Computed values

Crystal	Symmetry	Method	Remark	Result
Fe3Ge	Fm-3m	WC	-	net moment 6.08 μB/formula unit
PbZr2SnSe2S4	#31	r²SCAN+rVV10	-	net magnetic moment 0.00 μB/formula unit
Ta5Si3N	#193	DFT-PBE	-	total magnetic moment per formula unit 0.00 μB
Ti3VAl2	#65	DFT-r2SCAN	-	total magnetic moment 0.80 μB per formula unit
Pr2GeAs	#63	DFT-r2SCAN	4f moments left out	total spin moment 0.00 μB/formula unit
MnFe3Se4	#111	AM05	-	total spin moment 0.21 μB/formula unit
Ca3PaN4	#13	DFT-r2SCAN	-	M_tot per f.u. 1.00 Bohr magnetons
BaPtH3	#140	DFT-PBEsol	-	magnetic moment per formula unit 0.00 μB
Nb2Co3Sn2	#160	DFT-r2SCAN	-	net magnetic moment 3.00 μB per formula unit
BaCa2RuFe2O9	#156	DFT-HSE06	another spin order may be lower	net magnetic moment 12.0 μB per formula unit
TiTa3Si2	#65	DFT-r2SCAN	-	total spin moment 0.00 μB/formula unit
Mn3InC	#221	LDA (VWN)	other calculations of this phase find no net moment	total spin moment 6.65 μB/formula unit
Sr2Co2O5	#123	LAK	other calculations of this phase find no net moment	magnetic moment 5.81 μB/formula unit
MnNi6Sn	#123	DFT-PBEsol	another spin order may be lower	total magnetic moment 4.55 μB per formula unit
KLaHf2O6	#11	DFT-HSE06	-	magnetic moment 0.00 μB per formula unit
LiLa3SiS7	#173	r²SCAN+rVV10	-	net moment per formula unit 0.00 μB
TlLaF4	Pnma	DFT-HSE06	-	net moment per formula unit 0.00 μB
Ca10Al6Ge9	#166	DFT-r2SCAN	-	net moment per formula unit 0.00 μB
Pt4Ge8P	#221	DFT-r2SCAN	-	magnetic moment 0.00 μB/formula unit
HfCoRhCu	#47	DFT-r2SCAN	-	total magnetic moment per formula unit 0.83 μB
Cu2Mn3Cr(PO4)6	#1	r²SCAN+U	-	magnetic moment 1.00 μB per formula unit
LaCoSi	#129	DFT-PBEsol	-	net moment per formula unit 0.29 μB
Au3In2	P-3m1	vdW-DF-cx	-	total magnetic moment 0.00 μB per formula unit
Nb5CoZn4	#123	DFT (LDA)	doubtful	net magnetic moment 0.00 μB/formula unit